Computed values

Within r2SCAN meta-GGA, SrPd4O8 [R-3m] (at 600 K) is found to have a median mean free path of heat carriers of 9.9 nm, a median group velocity vg of the heat carriers of 2.7 km/s and a κ-weighted median phonon relaxation time of 3.6 ps. Within r2SCAN meta-GGA, tungsten digermanide (WGe2) [I4/mmm, No. 139] (at a temperature of 600 K) is found to have a median mean free path of heat carriers of 13 nm, a median group velocity vg of the heat carriers of 2.3 km/s and a κ-weighted median phonon relaxation time of 5.4 ps. Within r2SCAN meta-GGA, Ca3F3S [R-3, No. 148] (at a temperature of 300 K) is found to have a median mean free path of heat carriers of 20 nm, a median group velocity vg of the heat carriers of 3.4 km/s and a κ-weighted median phonon relaxation time of 5.5 ps. Within r2SCAN meta-GGA, Cl3MgNa [R-3, No. 148] (at a temperature of 300 K) is found to have a median mean free path of heat carriers of 12 nm, a median group velocity vg of the heat carriers of 2.3 km/s and a κ-weighted median phonon relaxation time of 4.2 ps.